Simulation summary

Compound, Symmetry, Theory, "off-diagonal fraction κOD/κL at 300 K (BTE, r2SCAN) [%]", r2SCAN Boltzmann-equation mean phonon linewidth relative to frequency at 300 K [%]
Cu2ZnSnTe2Se2, "C2, no. 5", Boltzmann equation in r2SCAN+rVV10, 1.49, 1.88